Calculated properties

DFT-r2SCAN run on InGa3Al2P6 in Pmm2 finished: lowest Γ-point phonon frequency excluding acoustic modes (imaginary reported as negative) = 69.15 cm^-1, average linear CTE at 300 K = 4.221 10⁻⁶/K, Grüneisen parameter at 300 K = 0.641, Cp at 300 K = 258.0 J/(mol K), entropy at 298.15 K = 301.1 J/(mol K)
DFT-r2SCAN run on InBPAs in Pmm2 finished: lowest Γ-point phonon frequency excluding acoustic modes (imaginary reported as negative) = 90.73 cm^-1, average linear CTE at 300 K = 5.910 10⁻⁶/K, Grüneisen parameter at 300 K = 0.883, Cp at 300 K = 84.48 J/(mol K), entropy at 298.15 K = 99.24 J/(mol K)
DFT-PBEsol run on AgInTe2 in R3m finished: lowest Γ-point phonon frequency excluding acoustic modes (imaginary reported as negative) = 25.59 cm^-1, average linear CTE at 300 K = 5.959 10⁻⁶/K, Grüneisen parameter at 300 K = 0.618, Cp at 300 K = 98.28 J/(mol K), entropy at 298.15 K = 192.48 J/(mol K) [expt.: AgInTe2 (I-42d): linear thermal expansion coefficient = 5.5 10⁻⁶/K]
DFT-PBEsol run on TaAl in P6̄m2, No. 187 finished: lowest Γ-point phonon frequency excluding acoustic modes (imaginary reported as negative) = 173.7 cm^-1, average linear CTE at 300 K = 6.802 10⁻⁶/K, linear thermal expansion coefficient perpendicular to the c axis at 300 K = 7.249 10⁻⁶/K, αc at 300 K = 5.909 10⁻⁶/K, Grüneisen parameter at 300 K = 1.457, Cp at 300 K = 46.90 J/(mol K) [expt.: TaAl (phase not stated): linear thermal expansion coefficient = 11.43 10⁻⁶/K]
DFT-PBEsol run on Ba₂ScHfO₆ in Fm3̄m, No. 225 finished: lowest Γ-point phonon frequency excluding acoustic modes (imaginary reported as negative) = 65.59 cm^-1, average linear CTE at 300 K = 7.362 10⁻⁶/K, Grüneisen parameter at 300 K = 1.283, Cp at 300 K = 218.3 J/(mol K), entropy at 298.15 K = 271.5 J/(mol K)
DFT-r2SCAN run on CuPd in P-6m2 finished: lowest Γ-point phonon frequency excluding acoustic modes (imaginary reported as negative) = 96.68 cm^-1, average linear CTE at 300 K = 13.48 10⁻⁶/K, linear thermal expansion coefficient perpendicular to the c axis at 300 K = 15.14 10⁻⁶/K, αc at 300 K = 10.15 10⁻⁶/K, Grüneisen parameter at 300 K = 2.343, Cp at 300 K = 49.56 J/(mol K)
DFT-PBEsol run on SrMg5Bi4 in P-3m1 finished: lowest Γ-point phonon frequency excluding acoustic modes (imaginary reported as negative) = 34.97 cm^-1, average linear CTE at 300 K = 17.03 10⁻⁶/K, Grüneisen parameter at 300 K = 1.440, Cp at 300 K = 244.7 J/(mol K), entropy at 298.15 K = 426.1 J/(mol K)
DFT-PBEsol run on SrAgO₂ in P4/mmm, No. 123 finished: lowest Γ-point phonon frequency excluding acoustic modes (imaginary reported as negative) = 92.94 cm^-1, average linear CTE at 300 K = 16.57 10⁻⁶/K, linear thermal expansion coefficient perpendicular to the c axis at 300 K = 9.154 10⁻⁶/K, αc at 300 K = 31.40 10⁻⁶/K, Grüneisen parameter at 300 K = 1.872, Cp at 300 K = 91.96 J/(mol K)
DFT-PBEsol run on orthorhombic FeSe₂ finished: lowest Γ-point phonon frequency excluding acoustic modes (imaginary reported as negative) = 149.5 cm^-1, average linear CTE at 300 K = 8.491 10⁻⁶/K, Grüneisen parameter at 300 K = 1.511, Cp at 300 K = 68.25 J/(mol K), entropy at 298.15 K = 76.53 J/(mol K) [expt.: heat capacity = 72.9 J/(mol K) (298 K), standard entropy = 86.8 J/(mol K) (298 K)]
PET-OMAD-S (machine-learned potential) run on La2AsSe in P4/mmm finished: lowest Γ-point phonon frequency excluding acoustic modes (imaginary reported as negative) = 53.68 cm^-1, average linear CTE at 300 K = 8.365 10⁻⁶/K, linear thermal expansion coefficient perpendicular to the c axis at 300 K = 8.615 10⁻⁶/K, αc at 300 K = 7.865 10⁻⁶/K, Grüneisen parameter at 300 K = 1.284, Cp at 300 K = 98.20 J/(mol K)
PET-OMAD-S (machine-learned potential) run on Ag₃Al in P6̄m2, No. 187 finished: lowest Γ-point phonon frequency excluding acoustic modes (imaginary reported as negative) = 53.77 cm^-1, average linear CTE at 300 K = 16.07 10⁻⁶/K, linear thermal expansion coefficient perpendicular to the c axis at 300 K = 10.75 10⁻⁶/K, αc at 300 K = 26.70 10⁻⁶/K, Grüneisen parameter at 300 K = 2.180, Cp at 300 K = 98.76 J/(mol K) [expt.: Ag3Al (P4332): heat capacity = 102 J/(mol K) (288 to 373 K); Ag3Al (cubic): linear thermal expansion coefficient = 21.1 10⁻⁶/K (298 K)]
DFT-PBEsol run on AuInS₂ in R3̄m, No. 166 finished: lowest Γ-point phonon frequency excluding acoustic modes (imaginary reported as negative) = 63.90 cm^-1, average linear CTE at 300 K = 3.908 10⁻⁶/K, linear thermal expansion coefficient perpendicular to the c axis at 300 K = 3.243 10⁻⁶/K, αc at 300 K = 5.236 10⁻⁶/K, Grüneisen parameter at 300 K = 0.400, Cp at 300 K = 91.52 J/(mol K)
DFT-r2SCAN run on ordered Ge₀.₂Si₀.₈ in Imma, No. 74 finished: lowest Γ-point phonon frequency excluding acoustic modes (imaginary reported as negative) = 82.79 cm^-1, average linear CTE at 300 K = 2.861 10⁻⁶/K, Grüneisen parameter at 300 K = 0.483, Cp at 300 K = 20.42 J/(mol K), entropy at 298.15 K = 21.68 J/(mol K)
PET-OMAD-S (machine-learned potential) run on Al₃P₂As in Pmn2₁, No. 31 finished: lowest Γ-point phonon frequency excluding acoustic modes (imaginary reported as negative) = 74.73 cm^-1, average linear CTE at 300 K = 2.718 10⁻⁶/K, Grüneisen parameter at 300 K = 0.382, Cp at 300 K = 127.38 J/(mol K), entropy at 298.15 K = 144.96 J/(mol K)
PET-OMAD-S (machine-learned potential) run on Nb₂Ru in I4/mmm, No. 139 finished: lowest Γ-point phonon frequency excluding acoustic modes (imaginary reported as negative) = 146.9 cm^-1, average linear CTE at 300 K = 7.346 10⁻⁶/K, Grüneisen parameter at 300 K = 1.871, Cp at 300 K = 71.91 J/(mol K), entropy at 298.15 K = 100.68 J/(mol K)
PET-OMAD-S (machine-learned potential) run on NiCu2Pt in P4/mmm finished: lowest Γ-point phonon frequency excluding acoustic modes (imaginary reported as negative) = 140.4 cm^-1, average linear CTE at 300 K = 11.91 10⁻⁶/K, Grüneisen parameter at 300 K = 2.123, Cp at 300 K = 96.32 J/(mol K), entropy at 298.15 K = 132.16 J/(mol K)